Simulation summary

C54 TiGe2 by AM05 → unit-cell volume (Z = 8) 374.1 Å³, volume per atom 15.59 Å³
monoclinic Cd3Bi2S2Cl8 in C2/m by r²SCAN+D3(BJ) → cell volume V (Z = 2) 779.8 Å³
tetragonal Tl2HgSnSe4 in I-42m by r2SCAN → cell volume 463.7 Å³, number of formula units Z 2
rutile VO2 in P42/mnm by PET-OMat-S (machine-learned potential) (remark: doubtful: it relaxed to a cell whose proportions differ from the given one's by over 8%) → cell volume 61.81 Å³, number of atoms in the cell 6, volume per atom 10.30 Å³
tetragonal Mg4Ge in P4/nmm by vdW-DF-cx → unit cell volume (10 atoms) 225.1 Å³, volume per atom 22.51 Å³
hexagonal SiO2 in P6_522 by BKS (force field) → volume of the unit cell 326.7 Å³, number of atoms in the cell 18
CoPt4Pd in P4/mmm by EAM (force field) → unit-cell volume 85.41 Å³, number of atoms in the cell 6
orthorhombic AgIrF7 in Pnma by r2SCAN → unit cell volume (36 atoms) 580.0 Å³